Task: estimate the r2SCAN+rVV10 result for orthorhombic MnAcCsSe3 (space group Cmcm).
Answer: unit-cell volume (Z = 4) 829.4 Å³ and volume per atom 34.56 Å³

Task: estimate the r2SCAN+U result for cubic NiNaK2F6 (space group Fm-3m).
Answer: cell volume V (Z = 4) 554.0 Å³ and volume per atom 13.85 Å³

Task: estimate the PBEsol result for orthorhombic Mo3WO8 (space group Cmmm).
Answer: conventional cell volume 262.0 Å³ and number of formula units Z 2

Task: estimate the PBE result for trigonal Ag3Ca2Li (space group P-3m1).
Answer: volume of the conventional unit cell 141.0 Å³ and number of formula units Z 1

Task: estimate the HSE06 result for triclinic BiBa4Sb3O10 (space group P1).
Answer: volume of the unit cell 335.1 Å³ and number of atoms in the cell 18

Task: estimate the LDA result for tetragonal Al2AgZr (space group P4/mmm).
Answer: unit cell volume (Z = 1) 67.32 Å³

Q: What does LDA give for orthorhombic In4PAs3 (space group Amm2)?
A: The unit cell volume is 434.9 Å³ and the number of atoms in the cell is 16.

Task: estimate the HSE06 result for Al2SiO5 (space group Cmcm).
Answer: volume of the conventional unit cell 293.1 Å³ and number of formula units Z 4

Task: estimate the vdW-DF3-opt2 result for hexagonal CuBaP (space group P63/mmc).
Answer: volume of the conventional unit cell 137.9 Å³ and number of atoms in the cell 6

Q: What does r2SCAN give for monoclinic Zn5Ir2 (space group C2/c)?
A: The unit cell volume is 392.0 Å³ and the number of atoms in the cell is 28.

Task: estimate the PBEsol result for rhombohedral Ba3As2O8 (space group R-3m).
Answer: unit-cell volume (hexagonal axes) 603.6 Å³, number of formula units Z 3 and volume per atom 15.48 Å³

Q: What does HISS give for Hg8SeTe7 (space group Pmm2)?
A: The volume of the conventional unit cell is 540.8 Å³ and the number of formula units Z is 1.

Q: What does PET-OMat-S+D3(BJ) (machine-learned potential) give for hexagonal In2SeS (space group P63mc)?
A: The unit cell volume is 223.3 Å³, the number of formula units Z is 2 and the volume per atom is 27.91 Å³.

Task: estimate the revPBE+D3 result for cubic AgY (space group Pm-3m).
Answer: unit cell volume 45.72 Å³ and number of formula units Z 1

Task: estimate the r2SCAN+rVV10 result for rhombohedral Pt6ThCs8 (space group R-3).
Answer: unit cell volume (hexagonal axes) 1651 Å³ and number of formula units Z 3

Task: estimate the r2SCAN result for orthorhombic CuKO (space group Cmcm).
Answer: unit-cell volume (12 atoms) 255.0 Å³

Q: What does PBEsol give for MgCo2Sn (space group P4/mmm)?
A: The volume of the conventional unit cell is 54.89 Å³, the number of atoms in the cell is 4 and the volume per atom is 13.72 Å³.

Task: estimate the PET-OMat-S (machine-learned potential) result for cubic PdCaF6 (space group Fm-3m).
Answer: volume of the unit cell 587.4 Å³, number of atoms in the cell 32 and volume per atom 18.36 Å³

Q: What does PET-OMat-S (machine-learned potential) give for PtCuAsS2 (space group Cmc21)?
A: The cell volume V (20 atoms) is 357.8 Å³.

Task: estimate the PET-OMat-S (machine-learned potential) result for tetragonal LiPt3Sr2Sb4 (space group P-4m2).
Answer: unit cell volume 240.1 Å³ and number of atoms in the cell 10

Q: What does PBEsol give for rhombohedral MoNaO2 (space group R-3m)?
A: The cell volume V (hexagonal axes) is 122.7 Å³ and the number of atoms in the cell is 12.

Q: What does PBEsol give for Ta2SiGe (space group P2/m)?
A: The unit cell volume is 63.67 Å³ and the number of formula units Z is 1.

Task: estimate the r2SCAN result for rhombohedral AuBa2Se2Br (space group R-3m).
Answer: unit cell volume (hexagonal axes, 18 atoms) 705.2 Å³

Task: estimate the r2SCAN result for SrCePuN3 (space group P21/m).
Answer: volume of the conventional unit cell 202.7 Å³ and number of formula units Z 2

Q: What does HSE06 give for orthorhombic NiW5Nb6 (space group Immm)?
A: The volume of the conventional unit cell is 392.4 Å³, the number of formula units Z is 2 and the volume per atom is 16.35 Å³.

Q: What does PBE give for monoclinic Zn2Cd2MgO5 (space group C2/m)?
A: The unit-cell volume is 231.2 Å³ and the number of formula units Z is 2.

Q: What does vdW-DF-cx give for tetragonal HfTiO4 (hafnium titanate) (space group I41md)?
A: The unit cell volume is 275.7 Å³, the number of atoms in the cell is 24 and the volume per atom is 11.49 Å³.

Task: estimate the PBEsol result for tetragonal ZnAg4Ca5 (space group P4/mmm).
Answer: volume of the conventional unit cell 240.1 Å³ and number of atoms in the cell 10

Q: What does HSE06 give for hexagonal Ti5WC6 (space group P-6m2)?
A: The unit cell volume (12 atoms) is 126.2 Å³.

Q: What does OFR2 give for hexagonal TaAs2 (tantalum diarsenide) (space group P6222)?
A: The unit cell volume is 149.1 Å³ and the number of atoms in the cell is 9.

Task: estimate the PBE result for pyrochlore lutetium titanate (space group Fd-3m).
Answer: unit cell volume 1028 Å³ and number of formula units Z 8

Task: estimate the r2SCAN result for rhombohedral CuMnS2 (space group R-3m) (remark: doubtful: it relaxed to a cell whose proportions differ from the given one's by over 8%).
Answer: unit cell volume (hexagonal axes) 230.3 Å³ and number of atoms in the cell 12